DFT results

Fe-Ni-Al compound Fe4Ni5Al10 (space group R-3m, rhombohedral), (0001) surface plane / r2SCAN / surface energy 1.84 J/m²
scandium indium oxide Sc3InO6 (space group Pcca, orthorhombic), (011) surface plane / r2SCAN / surface energy 1.37 J/m²
Ti2Ge (space group I4/mcm), (001) surface / r2SCAN / surface energy 2.11 J/m²
(010)-oriented Y3Mg2Ir2PdZn surface (space group Amm2, orthorhombic), Y termination above Ir / r2SCAN / surface energy 1.30 J/m²